Calculated properties

Calculations on RbMnPuO6 (P312, No. 149) with DFT-r2SCAN yield a net magnetization of 0.32 T.

With DFT-r2SCAN, we obtain for Ti4NiZn5 (P4/mmm, No. 123) a net magnetization of 0.003 T and a spin polarization at the Fermi level of -6 %.

Calculations on TlCu2TeCl8 (P-1, No. 2) with r²SCAN+rVV10 yield a net magnetization of 0.039 T.

With DFT-r2SCAN, we obtain for Sc8RuZn2 (C2/m) a net magnetization of 0.058 T and a spin polarization at the Fermi level of 26 %.

With DFT-r2SCAN, we obtain for Ti2W2Mn (I4/mmm, No. 139) a net magnetization of 0.27 T and a spin polarization at the Fermi level of -47 %.

With DFT-r2SCAN, we obtain for BaCa3Zn3 (R-3m, No. 166) a net magnetization of 0.015 T and a spin polarization at the Fermi level of 9 %.

Calculations on tavorite-type LiV(PO4)F with r²SCAN+U yield a net magnetization of 0.27 T.

With r²SCAN+U, we obtain for Tl2MgCr3F12 (R-3m) a net magnetization of 0.42 T and a spin polarization at the Fermi level of 100 %.

With r²SCAN+U+rVV10, we obtain for Tl3AgMn2Br9 (P-3m1, No. 164) a net magnetization of 0.24 T and a spin polarization at the Fermi level of 100 %.

With DFT-r2SCAN, we obtain for MgCd2PuO6 (R3, No. 146) a net magnetization of 0.18 T.

With r²SCAN+U, we obtain for Ce2SF4 (R-3m, No. 166) a net magnetization of 0.21 T.

Calculations on Na2CoV2O4F6·2H2O (P21/c, No. 14) with r²SCAN+U yield a net magnetization of 0.16 T.

Calculations on BaSrFeO4 (Cmcm) with r²SCAN+U yield a net magnetization of 0.47 T and a spin polarization at the Fermi level of 100 %.

Calculations on FePd8Pt2 (C2/m, No. 12) with DFT-r2SCAN yield a net magnetization of 0.48 T and a spin polarization at the Fermi level of -47 %.

With DFT-r2SCAN, we obtain for CaY5Mg6 (Immm, No. 71) a net magnetization of 0.002 T and a spin polarization at the Fermi level of -4 %.

With r²SCAN+U, we obtain for Cs2MnO4 (Cc) a net magnetization of 0.078 T.

Calculations on ordered W0.25Mo0.75Cr (Pmmm, No. 47) with DFT-r2SCAN yield a net magnetization of 0.083 T and a spin polarization at the Fermi level of -9 %.

With DFT-r2SCAN, we obtain for Rb2CdNp3O12 (C2/c) a net magnetization of 0.035 T.

Calculations on V2(SO4)3 (C2/c, No. 15) with r²SCAN+U yield a net magnetization of 0.23 T.

Calculations on ZnV3O8 (P21/m) with r²SCAN+U yield a net magnetization of 0.077 T.

With r²SCAN+rVV10, we obtain for Tl3Np2VSe6 (C2/m, No. 12) a net magnetization of 0.35 T and a spin polarization at the Fermi level of 100 %.

Calculations on RbLiUCl6 (P-31c) with r²SCAN+U yield a net magnetization of 0.080 T.

Calculations on TiV2Co (Immm, No. 71) with DFT-r2SCAN yield a net magnetization of 0.14 T and a spin polarization at the Fermi level of 41 %.

Calculations on Ba8Rh2Au3 (C2/m, No. 12) with DFT-r2SCAN yield a net magnetization of 0.009 T and a spin polarization at the Fermi level of 3 %.